{"compound": "Ba2GeAsN", "space_group": "P21/m, monoclinic", "method": "r²SCAN+rVV10", "ΔE_hull [meV per atom]": 95, "atomisation energy per atom [eV atom⁻¹]": 4.20, "mass per unit volume [g cm⁻³]": 5.48}
{"compound": "Ba2LaCr2TaO8", "space_group": "P4/mmm, tetragonal", "method": "r²SCAN+U", "ΔE_hull [meV per atom]": 34, "mass per unit volume [g cm⁻³]": 7.17, "spin-orbit-corrected formation energy per atom [eV atom⁻¹]": -3.064}
{"compound": "Ca2CrTiO6", "space_group": "P21/c, monoclinic", "method": "r²SCAN+U", "ΔE_hull [meV per atom]": 23, "mass per unit volume [g cm⁻³]": 4.23}
{"compound": "YTiTaO6", "space_group": "P21/c, monoclinic", "method": "r2SCAN", "ΔE_hull [meV per atom]": 0.0, "atomisation energy per atom [eV atom⁻¹]": 7.24, "mass per unit volume [g cm⁻³]": 6.50, "spin-orbit-corrected formation energy per atom [eV atom⁻¹]": -3.486}
{"compound": "KInHfTe3", "space_group": "P21/m, monoclinic", "method": "r²SCAN+rVV10", "ΔE_hull [meV per atom]": 33, "atomisation energy per atom [eV atom⁻¹]": 3.84, "mass per unit volume [g cm⁻³]": 5.93, "spin-orbit-corrected formation energy per atom [eV atom⁻¹]": -0.874}
{"compound": "GaSeI", "space_group": "Pca21, orthorhombic", "method": "r²SCAN+rVV10", "ΔE_hull [meV per atom]": 0.0, "atomisation energy per atom [eV atom⁻¹]": 3.04, "mass per unit volume [g cm⁻³]": 4.78, "spin-orbit-corrected formation energy per atom [eV atom⁻¹]": -0.638, "expt.": "GaSeI (phase not stated): density 4.23 g/cm³"}
{"compound": "SbPoCl", "space_group": "P63mc, hexagonal", "method": "r²SCAN+rVV10", "ΔE_hull [meV per atom]": 0.0, "atomisation energy per atom [eV atom⁻¹]": 2.70, "mass per unit volume [g cm⁻³]": 6.38, "spin-orbit-corrected formation energy per atom [eV atom⁻¹]": -0.473}
{"compound": "C6H9FO4", "space_group": "P212121, orthorhombic", "method": "r²SCAN+rVV10", "ΔE_hull [meV per atom]": 226, "atomisation energy per atom [eV atom⁻¹]": 4.57, "mass per unit volume [g cm⁻³]": 1.61}
{"compound": "FrPd2S3", "space_group": "R-3m, rhombohedral", "method": "r²SCAN+rVV10", "ΔE_hull [meV per atom]": 4, "mass per unit volume [g cm⁻³]": 5.79, "spin-orbit-corrected formation energy per atom [eV atom⁻¹]": -0.734}
{"compound": "Y4O4Se3", "space_group": "Amm2, orthorhombic", "method": "r2SCAN", "ΔE_hull [meV per atom]": 1, "atomisation energy per atom [eV atom⁻¹]": 6.33, "mass per unit volume [g cm⁻³]": 5.50}
{"compound": "Be3(PO4)2", "space_group": "C2/c, monoclinic", "method": "r2SCAN", "ΔE_hull [meV per atom]": 0.0, "atomisation energy per atom [eV atom⁻¹]": 5.85, "mass per unit volume [g cm⁻³]": 2.87}
{"compound": "NiGeO3", "space_group": "R-3, rhombohedral", "method": "r²SCAN+U", "ΔE_hull [meV per atom]": 25, "mass per unit volume [g cm⁻³]": 6.18}
{"compound": "In7Te10", "space_group": "R32, rhombohedral", "method": "r²SCAN+rVV10", "ΔE_hull [meV per atom]": 0.0, "atomisation energy per atom [eV atom⁻¹]": 2.99, "mass per unit volume [g cm⁻³]": 5.59, "spin-orbit-corrected formation energy per atom [eV atom⁻¹]": -0.420}
{"compound": "ZnCoI4", "space_group": "I41/a", "method": "r²SCAN+U+rVV10", "ΔE_hull [meV per atom]": 5, "mass per unit volume [g cm⁻³]": 4.90, "spin-orbit-corrected formation energy per atom [eV atom⁻¹]": -0.454}
{"compound": "InBrF", "space_group": "C2/m, monoclinic", "method": "r²SCAN+rVV10", "ΔE_hull [meV per atom]": 9, "atomisation energy per atom [eV atom⁻¹]": 3.40, "mass per unit volume [g cm⁻³]": 4.66}
{"compound": "CsNaCd3O4", "space_group": "Cm, monoclinic", "method": "r2SCAN", "ΔE_hull [meV per atom]": 7, "atomisation energy per atom [eV atom⁻¹]": 3.10, "mass per unit volume [g cm⁻³]": 5.88}
{"compound": "Rb2ZnSnSe4", "space_group": "I-42m", "method": "r²SCAN+rVV10", "ΔE_hull [meV per atom]": 0.0, "atomisation energy per atom [eV atom⁻¹]": 3.21, "mass per unit volume [g cm⁻³]": 4.86, "spin-orbit-corrected formation energy per atom [eV atom⁻¹]": -1.009}
{"compound": "MnP3O9", "space_group": "P-1, triclinic", "method": "r²SCAN+U", "ΔE_hull [meV per atom]": 52, "mass per unit volume [g cm⁻³]": 2.99}
{"compound": "Mg7FeSi4O16", "space_group": "P-1, triclinic", "method": "r²SCAN+U", "ΔE_hull [meV per atom]": 1, "mass per unit volume [g cm⁻³]": 3.38}
{"compound": "CuFeSe2", "space_group": "P-42m, tetragonal", "method": "r2SCAN", "ΔE_hull [meV per atom]": 25, "atomisation energy per atom [eV atom⁻¹]": 3.77, "mass per unit volume [g cm⁻³]": 5.53, "expt.": "CuFeSe2 (eskebornite, Pm-3m): density 5.44 g/cm³ (calculated from X-ray cell)"}
{"compound": "LuF3", "space_group": "P-3m1, trigonal", "method": "r2SCAN", "ΔE_hull [meV per atom]": 65, "atomisation energy per atom [eV atom⁻¹]": 6.07, "mass per unit volume [g cm⁻³]": 6.97, "expt.": "LuF3 (Pnma): density 8.3 g/cm³"}
{"compound": "SrCaCd2O4", "space_group": "Cmmm", "method": "r2SCAN", "ΔE_hull [meV per atom]": 29, "atomisation energy per atom [eV atom⁻¹]": 4.33, "mass per unit volume [g cm⁻³]": 6.11}
{"compound": "Tl2CeAcS4", "space_group": "P2/m, monoclinic", "method": "r²SCAN+rVV10", "ΔE_hull [meV per atom]": 29, "atomisation energy per atom [eV atom⁻¹]": 4.84, "mass per unit volume [g cm⁻³]": 6.36}
{"compound": "ordered CuGa0.5Al0.5Se2", "space_group": "I-42m, tetragonal", "method": "r2SCAN", "ΔE_hull [meV per atom]": 13, "atomisation energy per atom [eV atom⁻¹]": 3.69, "mass per unit volume [g cm⁻³]": 5.17}
{"compound": "Na2SnGeSe4", "space_group": "Pmn21", "method": "r²SCAN+rVV10", "ΔE_hull [meV per atom]": 56, "atomisation energy per atom [eV atom⁻¹]": 3.32, "mass per unit volume [g cm⁻³]": 4.07, "spin-orbit-corrected formation energy per atom [eV atom⁻¹]": -0.739}
{"compound": "CuWO4", "space_group": "P21/c, monoclinic", "method": "r²SCAN+U", "ΔE_hull [meV per atom]": 88, "mass per unit volume [g cm⁻³]": 7.83, "expt.": "CuWO4 (P-1): density 7.5 g/cm³ (298 K)"}
{"compound": "CH8AsN3O4", "space_group": "P21/c, monoclinic", "method": "r²SCAN+rVV10", "ΔE_hull [meV per atom]": 56, "atomisation energy per atom [eV atom⁻¹]": 3.99, "mass per unit volume [g cm⁻³]": 2.18}
{"compound": "LaP7", "space_group": "P21/c, monoclinic", "method": "r2SCAN", "ΔE_hull [meV per atom]": 0.0, "atomisation energy per atom [eV atom⁻¹]": 3.98, "mass per unit volume [g cm⁻³]": 3.57, "expt.": "density 3.67 g/cm³ (single crystal, X-ray diffraction)"}
{"compound": "LuFePoO6", "space_group": "P-31c, trigonal", "method": "r²SCAN+U", "ΔE_hull [meV per atom]": 70, "mass per unit volume [g cm⁻³]": 7.76, "spin-orbit-corrected formation energy per atom [eV atom⁻¹]": -1.831}
{"compound": "Na3Ni3IO8", "space_group": "R-3m, rhombohedral", "method": "r²SCAN+U", "ΔE_hull [meV per atom]": 30, "mass per unit volume [g cm⁻³]": 4.74, "spin-orbit-corrected formation energy per atom [eV atom⁻¹]": -1.255}
{"compound": "NaCa2YBr8", "space_group": "P2/m", "method": "r²SCAN+rVV10", "ΔE_hull [meV per atom]": 18, "atomisation energy per atom [eV atom⁻¹]": 3.96, "mass per unit volume [g cm⁻³]": 3.63}
{"compound": "Pr2Br5", "space_group": "P21/m", "method": "r²SCAN+rVV10", "remark": "4f levels left out", "ΔE_hull [meV per atom]": 0.0, "mass per unit volume [g cm⁻³]": 5.19, "μ_net without 4f moments [μB per formula unit]": 0.00}